* BaLaInSe4 (space group P21/m, No. 11): r2SCAN+rVV10 shifted to the HSE06 gap computed optical absorption onset relative to Eg 0.85 eV, direct absorption onset at α = 10 μm⁻¹ 3.27 eV, direct optical absorption coefficient α at λ = 589 nm 0.00 per μm, ideal solar cell efficiency η (thickness L = 0.5 μm, direct absorption) 6.5 %
* MgCrP2O7 (space group C2, No. 5): r2SCAN+U ⟨q_Bader⟩(Mg) 1.79 e, ⟨q_Bader⟩(Cr) 1.55 e, ⟨q_Bader⟩(P) 3.90 e, ⟨q_Bader⟩(O) -1.59 e